First-principles data

At the r2SCAN level, Ti$_{2}$AlC (titanium aluminum carbide) (space group #160) shows a lattice vibrational entropy at 50 K of 1.6 J/(mol K), a lattice vibrational entropy at 100 K of 12.8 J/(mol K), a lattice vibrational entropy at 200 K of 44.4 J/(mol K), a lattice vibrational entropy at 298 K of 72.4 J/(mol K), a lattice vibrational entropy at 600 K of 133.2 J/(mol K) and a lattice vibrational entropy at 1000 K of 182.0 J/(mol K). According to r2SCAN, the Hf-Ru-Ir-Ga compound HfRuIrGa (space group #216) has a lattice vibrational entropy at 50 K of 9.2 J/(mol K), a lattice vibrational entropy at 100 K of 40.8 J/(mol K), a lattice vibrational entropy at 200 K of 95.2 J/(mol K), a lattice vibrational entropy at 298 K of 132.0 J/(mol K), a lattice vibrational entropy at 600 K of 200.0 J/(mol K) and a lattice vibrational entropy at 1000 K of 250.4 J/(mol K). At the r2SCAN+rVV10 level, CeCs₂Cl₆ (space group P-3m1) shows a lattice vibrational entropy at 50 K of 83.7 J/(mol K), a lattice vibrational entropy at 100 K of 184.5 J/(mol K), a lattice vibrational entropy at 200 K of 317.7 J/(mol K), a lattice vibrational entropy at 298 K of 402.3 J/(mol K), a lattice vibrational entropy at 600 K of 555.3 J/(mol K) and a lattice vibrational entropy at 1000 K of 669.6 J/(mol K). At the r2SCAN+rVV10 level, Sn(IO3)4 (space group P-1) shows a lattice vibrational entropy at 50 K of 46 J/(mol K), a lattice vibrational entropy at 100 K of 129 J/(mol K), a lattice vibrational entropy at 200 K of 279 J/(mol K), a lattice vibrational entropy at 298 K of 398 J/(mol K), a lattice vibrational entropy at 600 K of 651 J/(mol K) and a lattice vibrational entropy at 1000 K of 857 J/(mol K).